Calculated properties

Within r2SCAN+rVV10, amorphous Sb23Se77 (remark: a learned potential made the glass) is found to have a harmonic vibrational heat capacity per unit mass at 500 K of 0.277 J/g·K and a harmonic vibrational heat capacity per unit mass at 600 K of 0.278 J/g·K. Within r2SCAN+rVV10, amorphous Si57Zr22Mg21 oxynitride with 5% N (remark: a learned potential made the glass) is found to have a harmonic vibrational heat capacity per unit mass at 100 K of 0.232 J/g·K, a harmonic vibrational heat capacity per unit mass at 150 K of 0.370 J/g·K, a harmonic vibrational heat capacity per unit mass at 200 K of 0.483 J/g·K, a harmonic vibrational heat capacity per unit mass at 250 K of 0.574 J/g·K, a harmonic vibrational heat capacity per unit mass at 300 K of 0.646 J/g·K and a harmonic vibrational heat capacity per unit mass at 400 K of 0.751 J/g·K. amorphous 54SnO2–46ZnO (mol%) was studied in r2SCAN+rVV10 (remark: a learned potential made the glass), where its harmonic vibrational heat capacity per unit mass at 500 K equals 0.481 J/g·K and its harmonic vibrational heat capacity per unit mass at 600 K equals 0.496 J/g·K. amorphous As21In17Se53Te9 was studied in r2SCAN+rVV10 (remark: a learned potential made the glass), where its harmonic vibrational heat capacity per unit mass at 100 K equals 0.208 J/g·K, its harmonic vibrational heat capacity per unit mass at 150 K equals 0.242 J/g·K, its harmonic vibrational heat capacity per unit mass at 200 K equals 0.258 J/g·K, its harmonic vibrational heat capacity per unit mass at 250 K equals 0.266 J/g·K, its harmonic vibrational heat capacity per unit mass at 300 K equals 0.270 J/g·K and its harmonic vibrational heat capacity per unit mass at 400 K equals 0.275 J/g·K. amorphous Zr0.58Hf0.42O1.455N0.364 was studied in r2SCAN+rVV10 (remark: a learned potential made the glass), where its harmonic vibrational heat capacity per unit mass at 100 K equals 0.138 J/g·K, its harmonic vibrational heat capacity per unit mass at 150 K equals 0.211 J/g·K, its harmonic vibrational heat capacity per unit mass at 200 K equals 0.268 J/g·K, its harmonic vibrational heat capacity per unit mass at 250 K equals 0.311 J/g·K, its harmonic vibrational heat capacity per unit mass at 300 K equals 0.341 J/g·K and its harmonic vibrational heat capacity per unit mass at 400 K equals 0.381 J/g·K. Within r2SCAN+rVV10, amorphous In44Ga30Zr26 oxide (remark: a learned potential made the glass) is found to have a harmonic vibrational heat capacity per unit mass at 100 K of 0.179 J/g·K, a harmonic vibrational heat capacity per unit mass at 150 K of 0.266 J/g·K, a harmonic vibrational heat capacity per unit mass at 200 K of 0.333 J/g·K, a harmonic vibrational heat capacity per unit mass at 250 K of 0.382 J/g·K, a harmonic vibrational heat capacity per unit mass at 300 K of 0.417 J/g·K and a harmonic vibrational heat capacity per unit mass at 400 K of 0.462 J/g·K. Within r2SCAN+rVV10, amorphous 65La2O3–35Al2O3 (mol%) (remark: a learned potential made the glass) is found to have a harmonic vibrational heat capacity per unit mass at 500 K of 0.454 J/g·K and a harmonic vibrational heat capacity per unit mass at 600 K of 0.468 J/g·K. amorphous 52.5ZnO–38.3SnO2–9.3Ga2O3 (mol%) was studied in r2SCAN+rVV10 (remark: a learned potential made the glass), where its harmonic vibrational heat capacity per unit mass at 500 K equals 0.508 J/g·K and its harmonic vibrational heat capacity per unit mass at 600 K equals 0.523 J/g·K. amorphous 47.4Al2O3–28.1Y2O3–24.6SrO (mol%) was studied in r2SCAN+rVV10 (remark: a learned potential made the glass), where its harmonic vibrational heat capacity per unit mass at 500 K equals 0.676 J/g·K and its harmonic vibrational heat capacity per unit mass at 600 K equals 0.704 J/g·K. amorphous 59SiO2–33SrO–8CaO (mol%) was studied in r2SCAN+rVV10 (remark: a learned potential made the glass), where its harmonic vibrational heat capacity per unit mass at 100 K equals 0.255 J/g·K, its harmonic vibrational heat capacity per unit mass at 150 K equals 0.369 J/g·K, its harmonic vibrational heat capacity per unit mass at 200 K equals 0.458 J/g·K, its harmonic vibrational heat capacity per unit mass at 250 K equals 0.529 J/g·K, its harmonic vibrational heat capacity per unit mass at 300 K equals 0.586 J/g·K and its harmonic vibrational heat capacity per unit mass at 400 K equals 0.670 J/g·K. Within r²SCAN, amorphous Co39Fe34B22P5 (remark: a learned potential made the glass) is found to have a harmonic vibrational heat capacity per unit mass at 100 K of 0.230 J/g·K, a harmonic vibrational heat capacity per unit mass at 150 K of 0.330 J/g·K, a harmonic vibrational heat capacity per unit mass at 200 K of 0.392 J/g·K, a harmonic vibrational heat capacity per unit mass at 250 K of 0.433 J/g·K, a harmonic vibrational heat capacity per unit mass at 300 K of 0.460 J/g·K and a harmonic vibrational heat capacity per unit mass at 400 K of 0.491 J/g·K. amorphous Mo70B30 was studied in r²SCAN (remark: a learned potential made the glass), where its harmonic vibrational heat capacity per unit mass at 500 K equals 0.329 J/g·K and its harmonic vibrational heat capacity per unit mass at 600 K equals 0.336 J/g·K. amorphous 33.6Al2O3–22.7Na2O–43.8SiO2 (mol%) was studied in r2SCAN+rVV10 (remark: a learned potential made the glass), where its harmonic vibrational heat capacity per unit mass at 500 K equals 1.02 J/g·K and its harmonic vibrational heat capacity per unit mass at 600 K equals 1.07 J/g·K. amorphous 56SiO2–44MgO (mol%) was studied in r2SCAN+rVV10 (remark: a learned potential made the glass), where its harmonic vibrational heat capacity per unit mass at 100 K equals 0.278 J/g·K, its harmonic vibrational heat capacity per unit mass at 150 K equals 0.452 J/g·K, its harmonic vibrational heat capacity per unit mass at 200 K equals 0.594 J/g·K, its harmonic vibrational heat capacity per unit mass at 250 K equals 0.707 J/g·K, its harmonic vibrational heat capacity per unit mass at 300 K equals 0.798 J/g·K and its harmonic vibrational heat capacity per unit mass at 400 K equals 0.930 J/g·K. Within r²SCAN, amorphous Fe63B24Nb13 (remark: a learned potential made the glass) is found to have a harmonic vibrational heat capacity per unit mass at 100 K of 0.217 J/g·K, a harmonic vibrational heat capacity per unit mass at 150 K of 0.307 J/g·K, a harmonic vibrational heat capacity per unit mass at 200 K of 0.363 J/g·K, a harmonic vibrational heat capacity per unit mass at 250 K of 0.399 J/g·K, a harmonic vibrational heat capacity per unit mass at 300 K of 0.423 J/g·K and a harmonic vibrational heat capacity per unit mass at 400 K of 0.451 J/g·K. Within r2SCAN+rVV10, amorphous Sn38Ga32In30 oxide (remark: a learned potential made the glass) is found to have a harmonic vibrational heat capacity per unit mass at 500 K of 0.465 J/g·K and a harmonic vibrational heat capacity per unit mass at 600 K of 0.481 J/g·K.